Simulation summary

Within r²SCANh, Ba3ZnNb2O9 (space group P-3m1) is found to have an electronic permittivity of 4.50, a lowest optical vibration at Γ of 97 cm⁻¹ and a highest vibration at Γ, with the longitudinal shift of 804 cm⁻¹.

monoclinic GaMgAgTe3 (space group Cm, No. 8) was studied in r²SCAN and r²SCAN+rVV10, where its electronic permittivity equals 7.93, its ionic permittivity equals 2.31, its refractive index equals 2.82, its birefringence equals 0.105, its reflectance below the gap equals 0.227 and its electronic polarisability equals 31.3 Å³ per formula unit.

rhombohedral Al2MgS4 (space group R-3m, No. 166) was studied in DFT-HSE06, where its electronic permittivity equals 4.45, its refractive index equals 2.11, its birefringence equals 0.064, its reflectance below the gap equals 0.127 and its electronic polarisability equals 18.3 Å³ per formula unit.